Calculated properties

| Compound | Space group | System | Theory | Remark | Result |
|---|---|---|---|---|---|
| Bi3AsS6 | Cmc2_1, orthorhombic | electrons | HSE06 + spin-orbit coupling | - | S at carrier concentration 1e+18 cm⁻³ and T = 300 K -628 μV/K; S at carrier concentration 1e+19 cm⁻³ and T = 300 K -430 μV/K; S at carrier concentration 1e+20 cm⁻³ and T = 300 K -234 μV/K; S at carrier concentration 1e+21 cm⁻³ and T = 300 K -47 μV/K |
| Mg2ZrIn4 | I4/mmm, tetragonal | - | r²SCAN, from the optical spectrum | - | free-carrier plasma energy 4.98 eV |
| KZn2(BO3)Cl2 | R32, rhombohedral | oxygen vacancy | DD-RSH-CAM | further charges may be stable | (2+/0) CTL above the VBM 4.59 eV; (2+/0) CTL below the CBM 4.08 eV |
| Rh6Al2B | Fm-3m, cubic | - | DFT-r2SCAN | metallic, and in good metals electrons carry most of the heat | κ_e at 300 K (Wiedemann–Franz, PBEsol) 38 W/m·K; K/μ 2.30; longitudinal sound velocity 6.26 km/s; transverse sound velocity 3.28 km/s; average sound velocity 3.67 km/s; Debye temperature θ_D 462 K; minimum phonon thermal conductivity 1.3 W/m·K |
| Cu3Ag | P21/m | - | DFT-r2SCAN | - | ⟨V_Bader⟩(Cu) 12.0 Å³; ⟨V_Bader⟩(Ag) 15.7 Å³ |
| Ta2Nb2In | C2/m, monoclinic | - | DFT-r2SCAN | metallic, and in good metals electrons carry most of the heat | K/μ 2.71; longitudinal sound velocity 4.56 km/s; transverse sound velocity 2.27 km/s; average sound velocity 2.54 km/s; Debye temperature θ_D 285 K; minimum phonon thermal conductivity 0.72 W/m·K |
| Ru2AlSn | Fm-3m, cubic | - | DFT-r2SCAN | - | shear modulus G 111 GPa; Young's modulus of elasticity 285 GPa; negative ratio of transverse to axial strain 0.28; volumetric mass density 9.76 g/cm^3; hydrostatic bulk modulus 216 GPa; universal anisotropy factor A_U 0.01 |
| SbSe2 | Cmcm, orthorhombic | - | DFT-HSE06 | - | calculated electronic band gap 0.00 eV |
| amorphous P2Si2O9 on GaN | - | - | r²SCAN with hybrid band edges | a learned potential made the glass | valence band offset (barrier for holes) 1.776 eV |
| Ba2PdAuSb2 | P-6m2, hexagonal | - | r²SCAN+rVV10 | - | ħω_p (intraband, unscreened) 3.21 eV; minimum unscreened ħω_p over polarizations 0.21 eV; lowest plasmon excitation energy 11.13 eV; interband absorption onset energy 0.40 eV; α_s (opaque sample) 58 %; daylight transmittance of a 10 nm film 43 % |
| La3BeCrS7 | P6_3, hexagonal | - | DFT-r2SCAN | - | E_above_hull 25 meV per atom; E_coh 5.29 eV per atom; volumetric mass density 4.34 g/cm^3 |
| USn3 | Pm-3m | - | DFT-r2SCAN | not the ground state; doubtful | bulk modulus B 61 GPa |
| I-42d AgGaTe2(101) on Fm-3m PbS(111) | - | - | r²SCAN+rVV10 with HSE06 band edges | - | VBM of AgGaTe2 relative to PbS 0.0356 eV |
| Rb10SrSn12 | I-43m | at 300 K | DFT-r2SCAN | - | κ_L 0.43 W/m·K; isotopically pure lattice thermal conductivity 0.44 W/m·K; lattice thermal conductivity at a crystallite size of 100 nm 0.34 W/m·K; phononic thermal diffusivity 0.44 mm²/s; volumetric specific heat at constant volume 0.97 MJ/(m³ K); anharmonic phonon linewidth as a percentage of phonon frequency (weighted by heat capacity) 4.5 |
| NaTiSbO5 | C2/c, monoclinic | - | DFT-r2SCAN | - | atomic volume 13.1 Å^3/atom |
| Ni2ZnGe | Fm-3m | - | DFT-r2SCAN | - | critical temperature for superconductivity with Coulomb parameter μ* = 0.10 2.6 K; critical temperature for superconductivity with Coulomb parameter μ* = 0.16 1.1 K |